| Formula | Space group | Method | Remark | Result |
|---|---|---|---|---|
| tetragonal NaGdTi₂O₆ | I4̄2m, tetragonal | SevenNet-0 (machine-learned potential) | - | conventional cell volume 228.0 Å³; number of formula units Z 2 |
| CsTmCdBr6 | P312 | r2SCAN+rVV10 | - | conventional cell volume (Z = 1) 351.3 Å³ |
| Sr2TaNb4O9 | P4/mmm | r2SCAN+rVV10 | - | conventional cell volume (16 atoms) 205.8 Å³ |
| Y2AuGa | Amm2 | r2SCAN | - | conventional cell volume (8 atoms) 190.6 Å³; volume per atom 23.83 Å³ |
| triclinic BiAlI₄Br₂ | P1̄, triclinic | r2SCAN+rVV10 | - | conventional cell volume (16 atoms) 643.7 Å³; volume per atom 40.23 Å³ |
| tetragonal Ta₂Ru₃ | I4/mmm, tetragonal | PBEsol | - | conventional cell volume (Z = 2) 153.3 Å³; volume per atom 15.33 Å³ |
| tetragonal indium monotelluride | - | PBE | - | conventional cell volume (16 atoms) 531.8 Å³; volume per atom 33.24 Å³ |
| Ba2LaTaO6 | C2/m | SevenNet-0 (machine-learned potential) | - | conventional cell volume (20 atoms) 331.8 Å³ |
| rhombohedral NiAu₆ | R3̄m, rhombohedral | r2SCAN | doubtful | conventional cell volume (hexagonal axes, Z = 3) 350.7 Å³; volume per atom 16.70 Å³ |
| tetragonal ScSF | I4/m, tetragonal | r2SCAN | - | conventional cell volume 426.7 Å³; number of atoms in the cell 24 |
| rhombohedral CdBi₂PbO₆ | R3, rhombohedral | SCAN+rVV10 | - | conventional cell volume (hexagonal axes, Z = 3) 450.3 Å³ |
| tetragonal GdAgOS | P4/nmm, tetragonal | r2SCAN | - | conventional cell volume (Z = 2) 139.5 Å³; volume per atom 17.44 Å³ |